DFT results

Calculations on Pd8BiTe2 [Cm] with r2SCAN yield an E above hull of 18 meV/atom, an atomization energy per atom of 3.87 eV atom⁻¹, a DOS(E_F) of 0.48 per eV per atom, an unenhanced Sommerfeld coefficient γ of 12.3 mJ/(mol K²), a theoretical density of 11.19 g/cc and a DFT+SOC formation energy of -0.241 eV atom⁻¹.
Calculations on BaZn9Al4 [I4/mcm] with r2SCAN yield an E above hull of 28 meV/atom, an atomization energy per atom of 2.27 eV atom⁻¹, a DOS(E_F) of 0.26 per eV per atom, an unenhanced Sommerfeld coefficient γ of 8.5 mJ/(mol K²) and a theoretical density of 5.81 g/cc.
With r2SCAN, we obtain for CaRh2GeP [I4mm] an E above hull of 0.0 meV/atom, an atomization energy per atom of 5.03 eV atom⁻¹, a DOS(E_F) of 0.49 per eV per atom, an unenhanced Sommerfeld coefficient γ of 5.80 mJ/(mol K²) and a theoretical density of 6.93 g/cc.
With r2SCAN, we obtain for Au3GaAl [Pmmn] an E above hull of 56 meV/atom, an atomization energy per atom of 3.57 eV atom⁻¹, a DOS(E_F) of 0.24 per eV per atom, an unenhanced Sommerfeld coefficient γ of 2.80 mJ/(mol K²), a theoretical density of 12.79 g/cc and a DFT+SOC formation energy of -0.241 eV atom⁻¹.
With r2SCAN, we obtain for Ca2La5Si2 [Cmce] an E above hull of 82 meV/atom, an atomization energy per atom of 4.02 eV atom⁻¹, a DOS(E_F) of 0.82 per eV per atom, an unenhanced Sommerfeld coefficient γ of 17.28 mJ/(mol K²) and a theoretical density of 4.30 g/cc.
Calculations on rhombohedral intermetallic LaCu₂Ag [R3̄m] with r2SCAN yield an E above hull of 77 meV/atom, an atomization energy per atom of 3.78 eV atom⁻¹, a DOS(E_F) of 0.66 per eV per atom, an unenhanced Sommerfeld coefficient γ of 6.20 mJ/(mol K²) and a theoretical density of 7.67 g/cc.
With r2SCAN, we obtain for Os3AlSi2 [P4/mmm] an E above hull of 0.0 meV/atom, an atomization energy per atom of 6.65 eV atom⁻¹, a DOS(E_F) of 0.36 per eV per atom, an unenhanced Sommerfeld coefficient γ of 5.04 mJ/(mol K²), a theoretical density of 14.05 g/cc and a DFT+SOC formation energy of -0.403 eV atom⁻¹.
With r2SCAN, we obtain for BaAu10Sn [Pmmm] an E above hull of 58 meV/atom, an atomization energy per atom of 3.50 eV atom⁻¹, a DOS(E_F) of 0.35 per eV per atom, an unenhanced Sommerfeld coefficient γ of 10.1 mJ/(mol K²), a theoretical density of 14.37 g/cc and a DFT+SOC formation energy of -0.209 eV atom⁻¹.
Calculations on Co3Pt5 [Cmmm] with r2SCAN yield an E above hull of 16 meV/atom, an atomization energy per atom of 5.46 eV atom⁻¹, a DOS(E_F) of 0.62 per eV per atom, an unenhanced Sommerfeld coefficient γ of 11.76 mJ/(mol K²), a theoretical density of 17.07 g/cc and a DFT+SOC formation energy of -0.108 eV atom⁻¹.
Calculations on tetragonal intermetallic Y₂CuAu₃Al₄ [P4̄m2] with r2SCAN yield an E above hull of 10 meV/atom, an atomization energy per atom of 4.39 eV atom⁻¹, a DOS(E_F) of 0.41 per eV per atom, an unenhanced Sommerfeld coefficient γ of 9.6 mJ/(mol K²), a theoretical density of 8.25 g/cc and a DFT+SOC formation energy of -0.745 eV atom⁻¹.
With r2SCAN, we obtain for hexagonal intermetallic Ca₅Ga₂Al₃Sn [P6̄m2] an E above hull of 1 meV/atom, an atomization energy per atom of 3.28 eV atom⁻¹, a DOS(E_F) of 0.38 per eV per atom, an unenhanced Sommerfeld coefficient γ of 9.8 mJ/(mol K²), a theoretical density of 3.32 g/cc and a DFT+SOC formation energy of -0.541 eV atom⁻¹.
Calculations on cubic magnesium iridium silicide (MgIr₂Si) [Fm3̄m] with r2SCAN yield an E above hull of 69 meV/atom, an atomization energy per atom of 5.75 eV atom⁻¹, a DOS(E_F) of 0.20 per eV per atom, an unenhanced Sommerfeld coefficient γ of 1.92 mJ/(mol K²), a theoretical density of 13.58 g/cc and a DFT+SOC formation energy of -0.562 eV atom⁻¹.
Calculations on Tl2Zr3S6 [C2/m] with r2SCAN yield an E above hull of 14 meV/atom, an atomization energy per atom of 5.04 eV atom⁻¹, a DOS(E_F) of 0.38 per eV per atom, an unenhanced Sommerfeld coefficient γ of 9.9 mJ/(mol K²), a theoretical density of 5.36 g/cc and a DFT+SOC formation energy of -1.466 eV atom⁻¹.
Calculations on orthorhombic intermetallic Sc₂Ni₄Ga₃ [Cmce] with r2SCAN yield an E above hull of 40 meV/atom, an atomization energy per atom of 4.47 eV atom⁻¹, a DOS(E_F) of 0.54 per eV per atom, an unenhanced Sommerfeld coefficient γ of 11.43 mJ/(mol K²) and a theoretical density of 6.95 g/cc.
With r2SCAN, we obtain for trigonal PdSbTe [P3m1] an E above hull of 74 meV/atom, an atomization energy per atom of 3.27 eV atom⁻¹, a DOS(E_F) of 0.44 per eV per atom, an unenhanced Sommerfeld coefficient γ of 3.09 mJ/(mol K²), a theoretical density of 7.99 g/cc and a DFT+SOC formation energy of -0.297 eV atom⁻¹.
Calculations on monoclinic Pb₆Sb₂AsI₃ [C2/m] with r2SCAN+rVV10 yield an E above hull of 3 meV/atom, an atomization energy per atom of 2.98 eV atom⁻¹, a DOS(E_F) of 0.007 per eV per atom, an unenhanced Sommerfeld coefficient γ of 0.19 mJ/(mol K²), a theoretical density of 7.77 g/cc and a DFT+SOC formation energy of -0.276 eV atom⁻¹.
Calculations on monoclinic Y₄SbPSe₂ [P2/m] with r2SCAN+rVV10 yield an E above hull of 39 meV/atom, an atomization energy per atom of 5.51 eV atom⁻¹, a DOS(E_F) of 0.37 per eV per atom, an unenhanced Sommerfeld coefficient γ of 6.96 mJ/(mol K²), a theoretical density of 5.54 g/cc and a DFT+SOC formation energy of -1.870 eV atom⁻¹.
With r2SCAN+rVV10, we obtain for tetragonal La₂Y₂CBi₂ [I4/mmm] an E above hull of 0.0 meV/atom, an atomization energy per atom of 5.23 eV atom⁻¹, a DOS(E_F) of 0.76 per eV per atom, an unenhanced Sommerfeld coefficient γ of 12.60 mJ/(mol K²), a theoretical density of 7.41 g/cc and a DFT+SOC formation energy of -0.935 eV atom⁻¹.
With r2SCAN, we obtain for monoclinic intermetallic Zn₂Ga₄Sn [C2/m] an E above hull of 129 meV/atom, an atomization energy per atom of 2.38 eV atom⁻¹, a DOS(E_F) of 0.30 per eV per atom, an unenhanced Sommerfeld coefficient γ of 4.97 mJ/(mol K²), a theoretical density of 6.79 g/cc and a DFT+SOC formation energy of 0.130 eV atom⁻¹.
Calculations on orthorhombic intermetallic YHfCu [Cmcm] with r2SCAN yield an E above hull of 60 meV/atom, an atomization energy per atom of 4.89 eV atom⁻¹, a DOS(E_F) of 0.66 per eV per atom, an unenhanced Sommerfeld coefficient γ of 4.68 mJ/(mol K²), a theoretical density of 8.57 g/cc and a DFT+SOC formation energy of -0.103 eV atom⁻¹.
With r2SCAN, we obtain for rhombohedral intermetallic Y₃TiNi₈ [R3m] an E above hull of 81 meV/atom, an atomization energy per atom of 4.84 eV atom⁻¹, a DOS(E_F) of 0.66 per eV per atom, an unenhanced Sommerfeld coefficient γ of 18.5 mJ/(mol K²) and a theoretical density of 7.55 g/cc.
Calculations on monoclinic intermetallic Fe₃Pt₄Cu₂ [C2/m] with r2SCAN yield an E above hull of 28 meV/atom, an atomization energy per atom of 5.22 eV atom⁻¹, a DOS(E_F) of 0.39 per eV per atom, an unenhanced Sommerfeld coefficient γ of 8.28 mJ/(mol K²), a theoretical density of 14.57 g/cc and a DFT+SOC formation energy of -0.257 eV atom⁻¹.
Calculations on trigonal yttrium gallium germanide (YGaGe) [P3m1] with r2SCAN yield an E above hull of 5 meV/atom, an atomization energy per atom of 4.34 eV atom⁻¹, a DOS(E_F) of 0.13 per eV per atom, an unenhanced Sommerfeld coefficient γ of 0.93 mJ/(mol K²) and a theoretical density of 6.09 g/cc.
Calculations on orthorhombic tantalum vanadium sulfide (TaV₅S₂) [Immm] with r2SCAN yield an E above hull of 146 meV/atom, an atomization energy per atom of 5.22 eV atom⁻¹, a DOS(E_F) of 0.72 per eV per atom, an unenhanced Sommerfeld coefficient γ of 13.52 mJ/(mol K²), a theoretical density of 7.51 g/cc and a DFT+SOC formation energy of -0.567 eV atom⁻¹.